{"formula": "hexagonal lithium tantalum oxide LiTaO₂", "sg": "P6₃/mmc", "xc": "r²SCAN+rVV10", "total spin moment [μB per formula unit]": 0.00}
{"formula": "tetragonal Na₄CO₄", "sg": "I-42m", "xc": "r²SCAN", "total spin moment [μB/formula unit]": 0.00}
{"formula": "monoclinic calcium copper silicide Ca₃Cu₄Si₂", "sg": "C2", "xc": "r²SCAN", "net magnetic moment [μB per formula unit]": 0.00}
{"formula": "tetragonal rubidium silver selenide RbAg₅Se₃", "sg": "P4/nbm", "xc": "r²SCANh", "magnetic moment [μB/formula unit]": 0.00}
{"formula": "Rb3Sr3IrO8", "sg": "R-3m", "xc": "r²SCAN", "total spin moment per formula unit [μB]": 2.00}
{"formula": "tetragonal lanthanum scandium tin oxide La₂Sc₄Sn₃O₂", "sg": "I4/mmm", "xc": "r²SCAN", "net magnetisation [μB per formula unit]": 1.53}
{"formula": "triclinic CaPuO₂(SeO₃)₂", "sg": "P-1", "xc": "r²SCAN", "net magnetic moment [μB/formula unit]": 2.00}
{"formula": "orthorhombic Zn₂AlO₂(AsO₄)", "sg": "Aem2", "xc": "r²SCAN+rVV10", "total spin moment [μB per formula unit]": 0.00}
{"formula": "TiMo3N3", "sg": "Pm-3m", "xc": "r²SCAN", "remark": "the magnetic order is undecided", "magnetic moment [μB/formula unit]": 0.00}
{"formula": "MgSc2TiN4", "sg": "P4/mmm", "xc": "r²SCAN", "remark": "the magnetic order is undecided", "magnetic moment [μB/formula unit]": 0.07}
{"formula": "tetragonal manganese iron silicide MnFeSi₄", "sg": "P4/mmm", "xc": "r²SCAN", "remark": "the magnetic order is undecided", "total spin moment [μB/formula unit]": 0.9}
{"formula": "cubic PbSn₆GeTe₈", "sg": "Fm-3m", "xc": "r²SCAN+rVV10", "total magnetic moment [μB per formula unit]": 0.00}
{"formula": "orthorhombic zinc indium aluminum oxide ZnInAlO₄", "sg": "Cmcm", "xc": "r²SCANh", "magnetic moment [μB/formula unit]": 0.00}
{"formula": "cubic Cs₂LiOsC₆N₆", "sg": "Fm-3m", "xc": "MS1", "remark": "another spin order may be lower", "total spin moment [μB/formula unit]": 1.00}
{"formula": "hexagonal Pt-Pb-Bi compound PtPbBi", "sg": "P-62m", "xc": "r²SCAN", "net magnetic moment [μB per formula unit]": 0.00}
{"formula": "GdTaO4", "sg": "P2/c", "xc": "PBEsol+U", "remark": "other calculations of this phase find no net moment", "net magnetic moment [μB per formula unit]": 7.00}
{"formula": "monoclinic VO(AsO₄)·2H₂O", "sg": "Pc", "xc": "r²SCAN+D4", "magnetic moment [μB per formula unit]": 0.00}
{"formula": "tetragonal CeSbTe", "sg": "P4/nmm", "xc": "r²SCAN", "remark": "doubtful: the cell isn't fully relaxed; other calculations of this phase find no net moment", "net moment per formula unit [μB]": 0.93}
{"formula": "tetragonal copper(II) metaphosphate", "sg": "I4₁22", "xc": "GGA-PBEsol", "remark": "the magnetic order is undecided", "total spin moment [μB/formula unit]": 0.00}
{"formula": "tetragonal magnesium gold oxide MgAu₂O₄", "sg": "I4₁/amd", "xc": "r²SCAN", "total spin moment [μB per formula unit]": 0.00}
{"formula": "ilmenite-type sodium manganese trichloride", "xc": "HSE06", "remark": "other calculations of this phase find no net moment", "total magnetic moment [μB/formula unit]": 5.0}
{"formula": "hexagonal gold gallium aluminum sulfide Au₁₇GaAl₁₈S₃₆", "sg": "P-6m2", "xc": "B3LYP", "magnetic moment [μB per formula unit]": 0.00}
{"formula": "rhombohedral Li₂TeI₆", "sg": "R-3", "xc": "optB86b-vdW", "net moment per formula unit [μB]": 0.00}
{"formula": "Ti6Co5Fe", "sg": "Immm", "xc": "GGA-PBEsol", "remark": "another spin order may be lower", "total spin moment [μB/formula unit]": 3.96}